* tetragonal calcium titanate: HSE06+BSE binding energy of the lowest Q = 0 exciton 0.473 eV, n(589 nm) with excitonic effects 2.451 [lab value: CaTiO3 (perovskite, Pnma): refractive index 2.38 (at 589 nm, mean index)]
* cubic lithium hexafluoroantimonate (#225): HSE06+BSE binding energy of the lowest Q = 0 exciton 3.495 eV, lowest dipole-allowed exciton energy 5.070 eV, n(589 nm) with excitonic effects 1.443